Simulation summary

Q: What does Stillinger-Weber (force field) give for Hg₅Se₄Te [I-4m2]?
A: The unit cell volume is 584.0 Å³ and the number of formula units Z is 2.

Task: estimate the GGA-PBEsol result for LaAgOTe [P3m1].
Answer: unit cell volume 100.5 Å³ and number of formula units Z 1

Task: estimate the GGA-PBEsol result for α-Fe.
Answer: unit cell volume 21.61 Å³, number of atoms in the cell 2 and volume per atom 10.81 Å³

Task: estimate the PET-MAD-S 1.6 (machine-learned potential) result for SnRaLiNaSe₄ [I-4].
Answer: unit cell volume 478.8 Å³, number of atoms in the cell 16 and volume per atom 29.92 Å³

Task: estimate the PET-OMat-S (machine-learned potential) result for Pd₂YAl [P4/mmm].
Answer: unit cell volume 71.49 Å³ and number of atoms in the cell 4

Task: estimate the PBE+D3(BJ) result for WSSe [R3m].
Answer: unit cell volume (hexagonal axes, 9 atoms) 167.2 Å³

Q: What does SevenNet-l3i5 (machine-learned potential) give for SnNaS₂ [Fd-3m]?
A: The unit cell volume (Z = 16) is 1445 Å³ and the volume per atom is 22.57 Å³.

Q: What does GGA-PBEsol give for AlNi₂Ti [P6₃/mmc]?
A: The unit cell volume (Z = 2) is 103.4 Å³.